Computed values

When Y2Ag2GeSi [P-6m2] is calculated with DFT-r2SCAN, the unscreened intraband plasma energy is 2.63 eV, the smallest principal Drude plasma energy ħω_p is 1.55 eV, the position of the lowest plasmon resonance is 13.48 eV, the −ε′/ε″ (633 nm) is 0.10, the solar energy absorption of an opaque layer is 47 % and the visible light transmission (VLT) through a 10 nm film is 29 %.

When monoclinic Hf2Mg3N6Nb [C2/m] is calculated with DFT-r2SCAN, the unscreened intraband plasma energy is 3.14 eV, the smallest principal Drude plasma energy ħω_p is 2.27 eV, the position of the lowest plasmon resonance is 1.40 eV, the extent of the optically clear region above the plasmon energy is 1.30 eV, the solar energy absorption of an opaque layer is 70 % and the visible light transmission (VLT) through a 10 nm film is 84 %.

We ran DFT-r2SCAN on hexagonal N2SSbZr4 [P-6m2] and found that its unscreened intraband plasma energy is 3.84 eV, its smallest principal Drude plasma energy ħω_p is 2.97 eV, its position of the lowest plasmon resonance is 18.56 eV, its −ε′/ε″ (633 nm) is 0.29, its solar energy absorption of an opaque layer is 41 % and its visible light transmission (VLT) through a 10 nm film is 26 %.

We ran DFT-r2SCAN on Y6P3TeS2 [C2/m] and found that its unscreened intraband plasma energy is 4.02 eV, its smallest principal Drude plasma energy ħω_p is 3.35 eV, its position of the lowest plasmon resonance is 1.76 eV, its extent of the optically clear region above the plasmon energy is 0.36 eV, its solar energy absorption of an opaque layer is 55 % and its visible light transmission (VLT) through a 10 nm film is 75 %.

When monoclinic As4ScY2Zr [P2/m] is calculated with DFT-r2SCAN, the unscreened intraband plasma energy is 3.89 eV, the smallest principal Drude plasma energy ħω_p is 3.83 eV, the position of the lowest plasmon resonance is 17.00 eV, the solar energy absorption of an opaque layer is 60 %, the visible light transmission (VLT) through a 10 nm film is 34 % and the spectral width of the indefinite-permittivity range is 0.00 eV.

When rhombohedral Al9Ca2La [R-3m] is calculated with DFT-r2SCAN, the unscreened intraband plasma energy is 3.94 eV, the smallest principal Drude plasma energy ħω_p is 3.66 eV, the position of the lowest plasmon resonance is 13.65 eV, the −ε′/ε″ (633 nm) is 0.52, the solar energy absorption of an opaque layer is 30 % and the visible light transmission (VLT) through a 10 nm film is 18 %.

When Mg2Rh [Cmcm] is calculated with DFT-r2SCAN, the unscreened intraband plasma energy is 4.82 eV, the smallest principal Drude plasma energy ħω_p is 3.79 eV, the position of the lowest plasmon resonance is 13.36 eV, the −ε′/ε″ (633 nm) is 0.48, the solar energy absorption of an opaque layer is 40 % and the visible light transmission (VLT) through a 10 nm film is 32 %.

When orthorhombic Mo8Ta3V [Immm] is calculated with DFT-r2SCAN, the unscreened intraband plasma energy is 6.56 eV, the smallest principal Drude plasma energy ħω_p is 6.29 eV, the position of the lowest plasmon resonance is 10.95 eV, the solar energy absorption of an opaque layer is 35 %, the visible light transmission (VLT) through a 10 nm film is 16 % and the spectral width of the indefinite-permittivity range is 0.00 eV.